Föppl-structure LiO, +3% biaxial strain parallel to (11-20), zero out-of-plane strain by AM05 → strain energy 6.994 meV per atom, mean in-plane stress σ∥ (positive = tensile) 4.400 GPa
GaAs, biaxial ε∥ = +3%, (111) plane by PBEsol → strain energy 18.67 meV per atom, mean in-plane stress σ∥ (positive = tensile) 4.128 GPa